DFT results

r²SCAN run on Fe5MnTi6 in Cmmm finished: ΔHf = -0.21 eV per atom
r²SCAN run on Sr3Ag4Ge2 in C2/m finished: ΔHf = -0.39 eV per atom
optB86b-vdW run on Al8Ag2Ni2W3Ru in Fmmm (remark: doubtful: it includes the strain energy of another functional's geometry) finished: ΔHf = -0.16 eV per atom
r2SCAN+rVV10 run on KAg2SbBr8 in P-1 finished: ΔHf = -0.67 eV per atom
r²SCAN run on Pt2FeCr in I-4m2 finished: ΔHf = -0.33 eV per atom
r2SCANh run on RuCoBaH6 in Cc finished: ΔHf = -0.34 eV per atom
r²SCAN run on ScZn3N3 in P6_3/mmc finished: ΔHf = -0.65 eV per atom
HSE06 run on GaInSSe in P2/m (remark: doubtful: it includes the strain energy of another functional's geometry) finished: ΔHf = -0.59 eV per atom
r²SCAN run on Ga2SiO3 in P-1 finished: ΔHf = -2.02 eV per atom
r2SCAN+D3(BJ) run on BaSnS3 in Pnma finished: ΔHf = -1.45 eV per atom
r2SCAN+U run on FeAgO3 in R-3 finished: ΔHf = -0.81 eV per atom
r²SCAN run on Pt2AuIn in Cmmm finished: ΔHf = -0.30 eV per atom
r²SCAN run on Cs2Pb2PoCO3F2 in P-6m2 finished: ΔHf = -1.78 eV per atom
optB88-vdW run on InTa4C2P in P-6m2 finished: ΔHf = -0.60 eV per atom
r²SCAN run on Cu19As2 in P-3 finished: ΔHf = 0.02 eV per atom
r²SCAN run on CeCm4O10 in I4/mmm finished: ΔHf = -3.16 eV per atom
HSE06 run on RuCo2NiSi2 in P3m1 (remark: doubtful) finished: ΔHf = -0.42 eV per atom
r2SCAN+U run on MnCaSr3O6 in R-3c finished: ΔHf = -2.91 eV per atom
PBEsol+D3 run on H5AsCl2 in Imm2 finished: ΔHf = -0.40 eV per atom
HSE06 run on MgRuBa2N in P4/mmm finished: ΔHf = -0.17 eV per atom
PBEsol run on Sc4Y3GdO12 in Pm finished: ΔHf = -3.63 eV per atom
r²SCAN run on Cr8Ru5 in R-3m finished: ΔHf = 0.27 eV per atom
PBEsol run on Al12Rh3Ir in Imm2 finished: ΔHf = -0.64 eV per atom
r²SCAN run on AgZr5 in P4/mmm finished: ΔHf = -0.01 eV per atom
PBEsol run on Al5Cu4Ir in P4/mmm finished: ΔHf = -0.33 eV per atom
r²SCAN run on Zn2Li2AsP in Cm finished: ΔHf = -0.60 eV per atom
r²SCAN run on Sr5Ag2O8 in I4/mmm finished: ΔHf = -2.12 eV per atom
r2SCAN+rVV10 run on SiP in P6_3/mmc finished: ΔHf = -0.17 eV per atom [expt.: SiP (Cmc21): formation enthalpy -61.9 kJ/mol (298 K)]
r²SCAN run on MnPd12Sb3 in P4/mmm finished: ΔHf = -0.38 eV per atom
r²SCAN run on InGe3N5 in Cc finished: ΔHf = -0.04 eV per atom
r2SCAN+rVV10 run on PaHgBaCl6 in P-31c finished: ΔHf = -2.14 eV per atom
OFR2 run on Ni5Ti in F-43m finished: ΔHf = -0.24 eV per atom